DFT results

According to r2SCAN+rVV10, monoclinic Hf₂SnO₆ (P2₁/c, #14) has a conventional cell volume of 417.6 Å³, a number of formula units Z of 4 and a volume per atom of 11.60 Å³.

At the PET-OMAD-S (machine-learned potential) level, La4YSn3 (I4/mcm) shows a unit cell volume of 949.0 Å³, a number of formula units Z of 4 and a volume per atom of 29.66 Å³.

At the r²SCAN level, orthorhombic Pd₅Sn (Cmmm, #65) shows a volume of the unit cell of 188.3 Å³, a number of formula units Z of 2 and a volume per atom of 15.69 Å³.

According to PET-MAD-S 1.6 (machine-learned potential), hexagonal SiC (carborundum) (P6₃/mmc, #194) has a cell volume (Z = 2) of 33.30 Å³.

At the r²SCAN level, orthorhombic Ti₂Ni₃P₃ (Pnma, #62) shows a unit cell volume (Z = 4) of 406.7 Å³ and a volume per atom of 12.71 Å³.

According to SCAN, trigonal In₂AlN₃ (P3̄m1, #164) has a unit cell volume of 66.78 Å³ and a number of atoms in the cell of 6.

At the PET-OMat-S (machine-learned potential) level, tetragonal Zr₃FeRh₂ (P4/mmm, #123) shows a volume of the conventional unit cell of 104.0 Å³, a number of atoms in the cell of 6 and a volume per atom of 17.34 Å³.

According to TM, cubic Li₂BeSn (F4̄3m, #216) has a cell volume V of 228.1 Å³ and a number of atoms in the cell of 16.

According to PBE+U, Mn2Ti2O7 (C2/m) has a unit cell volume (Z = 2) of 284.2 Å³.

According to r²SCAN, cubic Rb₃TaO₄ (P2₁3, #198) has a unit cell volume (Z = 4) of 701.8 Å³.

According to GGA-PBEsol, trigonal GeSi₂C₂Sn (P3m1, #156) has a unit cell volume of 184.6 Å³ and a number of formula units Z of 2.

At the HSE level, orthorhombic In₄NP₂Bi (Pmm2, #25) shows a unit cell volume of 202.4 Å³, a number of atoms in the cell of 8 and a volume per atom of 25.30 Å³.

According to r²SCAN, orthorhombic RhGe (rhodium monogermanide) (Pnma, #62) has a cell volume V (8 atoms) of 120.9 Å³.

At the PW91 level, AgAuSn8 (C222) shows a cell volume (Z = 2) of 537.7 Å³.

At the MACE-MPA-0 (machine-learned potential) level, monoclinic Sn₂Ge₃Se₅ (C2/m, #12) shows a unit cell volume of 491.2 Å³, a number of formula units Z of 2 and a volume per atom of 24.56 Å³.

According to Tersoff (force field), GeSi7 (Cm) has a unit cell volume of 325.4 Å³ and a number of formula units Z of 2.